First-principles data

At the r²SCAN level, Sc2BiSe in R3m shows a K0 of 71 GPa.

According to r2SCAN+rVV10, tetragonal Pt2RhAl in P4/mmm, no. 123 has a volume per atom of 14.2 Å3/atom.

According to r²SCAN, hexagonal MgZrAu2Ga2 in P-6m2, no. 187 has a λ_dip (reflectance) of 520 nm and a reflectance at the dip of 43 %.

At the r2SCAN+SOC level, monoclinic Ag5Al3(100) in C2/m, no. 12 (13.9 Å film) (remark: doubtful: it includes the strain energy of another functional's geometry) shows a surface energy γ of 0.89 J/m2.